Calculated properties

DFT (PBE) predicts that SmZn5 (F-43m) has a unit cell volume of 436.3 Å³ and a number of atoms in the cell of 24. DFT (PBEsol) predicts that Au2GaBS4 (I-4) has a conventional cell volume (16 atoms) of 289.1 Å³. DFT-LDA gives Hg4Br3Cl3I2 (Fmm2) a conventional cell volume (48 atoms) of 1466 Å³. BEEF-vdW predicts that Nb2CN (P6_3/mmc) has a conventional cell volume of 90.32 Å³ and a number of atoms in the cell of 8. PBE+D3 gives IrGe (Pnma) a cell volume V of 124.1 Å³, a number of atoms in the cell of 8 and a volume per atom of 15.51 Å³. PET-OMAD-S (machine-learned potential) predicts that AlMo3CN (P-3m1) (remark: doubtful: it relaxed to a cell whose proportions differ from the given one's by over 8%) has a volume of the conventional unit cell (12 atoms) of 143.5 Å³. r2SCAN+rVV10 predicts that Ge2Bi2SeTe4 (Cm) has a unit-cell volume of 571.3 Å³, a number of formula units Z of 2 and a volume per atom of 31.74 Å³. DFT-LDA gives AuCu3-type In3Sc (Pm-3m) a unit cell volume of 84.42 Å³ and a number of formula units Z of 1. DFT (PBEsol) predicts that Ir2NiCuAl4 (Cmmm) has a unit-cell volume (16 atoms) of 205.7 Å³ and a volume per atom of 12.86 Å³. r2SCAN meta-GGA gives CoRh4Ru3 (Amm2) a unit cell volume (16 atoms) of 214.7 Å³. mBEEF gives Cd2BeTe3 (P3m1) a cell volume V (Z = 2) of 370.0 Å³. rev-vdW-DF2 predicts that Y2Se3 (Pnma) has a volume of the unit cell of 484.4 Å³, a number of atoms in the cell of 20 and a volume per atom of 24.22 Å³. HSE06+D3 predicts that BeBaTe2 (I-42d) has a cell volume (16 atoms) of 462.6 Å³. r2SCAN+SOC gives Al3CuSc2 (Cm) a cell volume of 211.4 Å³ and a number of formula units Z of 2. MACE-MPA-0 (machine-learned potential) gives Ti3Ir2Cu (P-3m1) a unit cell volume of 89.39 Å³ and a number of atoms in the cell of 6. r2SCAN meta-GGA predicts that GaSr (Cmcm) has a conventional cell volume of 502.9 Å³, a number of formula units Z of 8 and a volume per atom of 31.43 Å³. DFT (PBE) gives ZB GaAs a unit cell volume of 191.9 Å³, a number of atoms in the cell of 8 and a volume per atom of 23.98 Å³. r2SCAN meta-GGA predicts that TaGa2AsO8 (Cmmm) has a cell volume of 244.4 Å³ and a number of atoms in the cell of 24. DFT (PBEsol) predicts that rock-salt ZnTe (Fm-3m) has a unit cell volume (8 atoms) of 180.1 Å³. DFT (PBEsol) predicts that InF3 (R-3c) has a cell volume (hexagonal axes, 24 atoms) of 360.4 Å³. PET-MAD-S 1.6 (machine-learned potential) gives In3La (Pm-3m) a volume of the conventional unit cell (Z = 1) of 106.4 Å³. r2SCAN+U gives KNp2Cl8 (P-1) a unit cell volume (11 atoms) of 286.7 Å³. r2SCAN meta-GGA predicts that Mg2BiSb3O12 (Cmm2) has a unit cell volume (36 atoms) of 416.8 Å³. DFT-LDA predicts that Al5AuMoW (Pmm2) has a cell volume (Z = 1) of 117.6 Å³ and a volume per atom of 14.70 Å³. PET-OMat-S (machine-learned potential) gives Zn3GaFeO6 (R3m) a conventional cell volume (hexagonal axes, Z = 3) of 388.1 Å³. r2SCAN+D3(BJ) predicts that BiO2 (C2/c) has a unit cell volume of 336.8 Å³ and a number of atoms in the cell of 24. r2SCAN+rVV10 gives AgY2Te (Cmcm) a cell volume of 429.4 Å³, a number of atoms in the cell of 16 and a volume per atom of 26.84 Å³. MACE-MPA-0 (machine-learned potential) predicts that HfHgLaP3 (P2_1/m) has a unit cell volume (Z = 2) of 259.5 Å³. r2SCAN meta-GGA predicts that 3R-FeCuO2 has a conventional cell volume (hexagonal axes) of 135.8 Å³ and a number of formula units Z of 3. Stillinger-Weber (force field) predicts that CdHg2Zn3S6 (Pmm2) has a cell volume of 267.1 Å³ and a number of atoms in the cell of 12. PET-OMAD-S (machine-learned potential) gives hcp Hf a unit cell volume of 43.43 Å³ and a number of atoms in the cell of 2. r2SCAN meta-GGA predicts that Bi4HoSb12 (R-3m) has a volume of the conventional unit cell (hexagonal axes, 51 atoms) of 1642 Å³.